At the r²SCAN level, ZnMg3SeTe3 (Pmm2) shows a cell volume V of 244.7 Å³ and a number of formula units Z of 1.
At the GGA-PBE level, Zr2Fe3Co (R-3m) shows a cell volume (hexagonal axes, 18 atoms) of 253.6 Å³ and a volume per atom of 14.09 Å³.
According to r2SCAN+rVV10, C3H5AgOS2 (P2_1/c) has a unit cell volume (48 atoms) of 563.5 Å³ and a volume per atom of 11.74 Å³.
According to r2SCAN+rVV10, CsCl-type RhIn (Pm-3m) has a unit cell volume (2 atoms) of 32.81 Å³.
According to r2SCAN+rVV10, C12H21ClN2O (P-1) has a conventional cell volume (74 atoms) of 623.1 Å³.
According to GGA-PBEsol, Al5InAs6 (P-31m) has a unit-cell volume (Z = 1) of 226.6 Å³.
According to r²SCAN, ScTc2 (Fd-3m) has a volume of the unit cell (Z = 8) of 402.7 Å³ and a volume per atom of 16.78 Å³.
At the r²SCAN level, CuH2F4 (P2_1/c) shows a unit-cell volume of 135.8 Å³, a number of formula units Z of 2 and a volume per atom of 9.700 Å³.
According to r²SCAN, Zn2MoPN5 (Cc) has a unit-cell volume of 475.2 Å³ and a number of atoms in the cell of 36.
At the r²SCAN level, ZrHg3 (Pm-3m) shows a volume of the unit cell of 85.68 Å³, a number of formula units Z of 1 and a volume per atom of 21.42 Å³.
According to r²SCAN, GdRh (Pm-3m) has a unit cell volume of 40.98 Å³, a number of formula units Z of 1 and a volume per atom of 20.49 Å³.
At the r2SCAN+D3(BJ)-ATM level, C11H24Cl6Ga2Te2 (P-1) (remark: doubtful: the cell isn't fully relaxed) shows a cell volume V (Z = 2) of 1179 Å³ and a volume per atom of 13.10 Å³.